formula; symmetry; theory; result
Hf2Pb2CGe3; No. 25; DFT-PBEsol; "unit cell volume 201.7 Å³; number of atoms in the cell 8"
InAlN2; No. 26; r²SCAN-L; "unit cell volume 102.6 Å³; number of formula units Z 2; volume per atom 12.83 Å³"